Computed values

crystal  symmetry  method  result
Ir4Ti4Zr5  No. 87  r2SCAN  E_above_hull 69 meV per atom; energy of cohesion 6.53 eV/atom; electronic DOS g(EF) 0.71 per eV per atom; unrenormalised electronic heat capacity coefficient 21.8 mJ/(mol K²); ρ_calc 9.63 g/cm³; heat of formation with spin-orbit effects included -0.709 eV/atom
GePt2SiSr  No. 129  r2SCAN  E_above_hull 11 meV per atom; energy of cohesion 5.26 eV/atom; electronic DOS g(EF) 0.44 per eV per atom; unrenormalised electronic heat capacity coefficient 5.15 mJ/(mol K²); ρ_calc 10.13 g/cm³; heat of formation with spin-orbit effects included -0.899 eV/atom
CdPd2Sc  No. 225  r2SCAN  E_above_hull 0.0 meV per atom; energy of cohesion 4.07 eV/atom; electronic DOS g(EF) 0.56 per eV per atom; unrenormalised electronic heat capacity coefficient 5.32 mJ/(mol K²); ρ_calc 8.92 g/cm³
pentamagnesium digallide (Mg5Ga2)  No. 72  r2SCAN  E_above_hull 0.0 meV per atom; energy of cohesion 2.18 eV/atom; electronic DOS g(EF) 0.35 per eV per atom; unrenormalised electronic heat capacity coefficient 5.74 mJ/(mol K²); ρ_calc 3.07 g/cm³
CoSc8Zn3  No. 186  r2SCAN  E_above_hull 9 meV per atom; energy of cohesion 3.71 eV/atom; electronic DOS g(EF) 0.92 per eV per atom; unrenormalised electronic heat capacity coefficient 25.9 mJ/(mol K²); ρ_calc 4.25 g/cm³
CaNi2Zn10  No. 69  r2SCAN  E_above_hull 47 meV per atom; energy of cohesion 2.21 eV/atom; electronic DOS g(EF) 0.37 per eV per atom; unrenormalised electronic heat capacity coefficient 11.4 mJ/(mol K²); ρ_calc 7.09 g/cm³
CuMoTi  No. 129  r2SCAN  E_above_hull 0.0 meV per atom; energy of cohesion 4.90 eV/atom; electronic DOS g(EF) 0.50 per eV per atom; unrenormalised electronic heat capacity coefficient 3.54 mJ/(mol K²); ρ_calc 7.93 g/cm³
KNb8O14  No. 55  r2SCAN  E_above_hull 0.0 meV per atom; energy of cohesion 6.67 eV/atom; electronic DOS g(EF) 0.14 per eV per atom; unrenormalised electronic heat capacity coefficient 7.6 mJ/(mol K²); ρ_calc 5.88 g/cm³
AgLaY  No. 63  r2SCAN  E_above_hull 53 meV per atom; energy of cohesion 3.80 eV/atom; electronic DOS g(EF) 0.94 per eV per atom; unrenormalised electronic heat capacity coefficient 6.66 mJ/(mol K²); ρ_calc 6.30 g/cm³
NbPd7Sb2  I4/mmm  r2SCAN  E_above_hull 64 meV per atom; energy of cohesion 4.40 eV/atom; electronic DOS g(EF) 0.66 per eV per atom; unrenormalised electronic heat capacity coefficient 15.5 mJ/(mol K²); ρ_calc 10.15 g/cm³; heat of formation with spin-orbit effects included -0.376 eV/atom
Cs2BaV3F12  C2/m  r2SCAN+U  E_above_hull 12 meV per atom; electronic DOS g(EF) 0.19 per eV per atom; unrenormalised electronic heat capacity coefficient 7.9 mJ/(mol K²); ρ_calc 4.27 g/cm³
thulium nickel borocarbide (TmNi2B2C)  No. 139  r2SCAN  E_above_hull 0.0 meV per atom; electronic DOS g(EF) 0.55 per eV per atom; unrenormalised electronic heat capacity coefficient 7.74 mJ/(mol K²); ρ_calc 8.44 g/cm³
Ga4NbNi5  No. 123  r2SCAN  E_above_hull 66 meV per atom; energy of cohesion 4.44 eV/atom; electronic DOS g(EF) 0.54 per eV per atom; unrenormalised electronic heat capacity coefficient 12.8 mJ/(mol K²); ρ_calc 8.96 g/cm³
Mn3NiRh4  No. 47  r2SCAN  E_above_hull 15 meV per atom; energy of cohesion 4.82 eV/atom; electronic DOS g(EF) 0.89 per eV per atom; unrenormalised electronic heat capacity coefficient 16.80 mJ/(mol K²); ρ_calc 9.95 g/cm³
As4MoTi  No. 8  r2SCAN  E_above_hull 0.0 meV per atom; energy of cohesion 4.14 eV/atom; electronic DOS g(EF) 0.06 per eV per atom; unrenormalised electronic heat capacity coefficient 0.78 mJ/(mol K²); ρ_calc 7.11 g/cm³
CsCuPaTe4  No. 11  r2SCAN+rVV10  E_above_hull 11 meV per atom; energy of cohesion 3.98 eV/atom; electronic DOS g(EF) 0.17 per eV per atom; unrenormalised electronic heat capacity coefficient 2.73 mJ/(mol K²); ρ_calc 6.75 g/cm³; heat of formation with spin-orbit effects included -0.878 eV/atom
Al3GaNiY  No. 63  r2SCAN  E_above_hull 23 meV per atom; energy of cohesion 4.34 eV/atom; electronic DOS g(EF) 0.33 per eV per atom; unrenormalised electronic heat capacity coefficient 4.74 mJ/(mol K²); ρ_calc 4.87 g/cm³
BaGaRh2Sn  No. 107  r2SCAN  E_above_hull 21 meV per atom; energy of cohesion 4.49 eV/atom; electronic DOS g(EF) 0.38 per eV per atom; unrenormalised electronic heat capacity coefficient 4.40 mJ/(mol K²); ρ_calc 7.78 g/cm³; heat of formation with spin-orbit effects included -0.684 eV/atom
Cu2Si  No. 8  r2SCAN  E_above_hull 124 meV per atom; energy of cohesion 4.10 eV/atom; electronic DOS g(EF) 0.25 per eV per atom; unrenormalised electronic heat capacity coefficient 1.77 mJ/(mol K²); ρ_calc 7.08 g/cm³
BaPdRhSb2  No. 129  r2SCAN  E_above_hull 1 meV per atom; energy of cohesion 4.18 eV/atom; electronic DOS g(EF) 0.52 per eV per atom; unrenormalised electronic heat capacity coefficient 6.10 mJ/(mol K²); ρ_calc 8.24 g/cm³; heat of formation with spin-orbit effects included -0.838 eV/atom
Be2Si2Yb  No. 129  r2SCAN  E_above_hull 17 meV per atom; energy of cohesion 4.16 eV/atom; electronic DOS g(EF) 0.21 per eV per atom; unrenormalised electronic heat capacity coefficient 2.50 mJ/(mol K²); ρ_calc 5.80 g/cm³; heat of formation with spin-orbit effects included -0.368 eV/atom
AuInZr2  No. 123  r2SCAN  E_above_hull 52 meV per atom; energy of cohesion 4.77 eV/atom; electronic DOS g(EF) 0.95 per eV per atom; unrenormalised electronic heat capacity coefficient 9.00 mJ/(mol K²); ρ_calc 10 g/cm³; heat of formation with spin-orbit effects included -0.489 eV/atom
Al2ScZr  No. 38  r2SCAN  E_above_hull 52 meV per atom; energy of cohesion 4.68 eV/atom; electronic DOS g(EF) 0.71 per eV per atom; unrenormalised electronic heat capacity coefficient 6.72 mJ/(mol K²); ρ_calc 3.99 g/cm³
Ir7Sc3Si4  No. 12  r2SCAN  E_above_hull 0.0 meV per atom; energy of cohesion 6.80 eV/atom; electronic DOS g(EF) 0.31 per eV per atom; unrenormalised electronic heat capacity coefficient 10.2 mJ/(mol K²); ρ_calc 12.41 g/cm³; heat of formation with spin-orbit effects included -1.030 eV/atom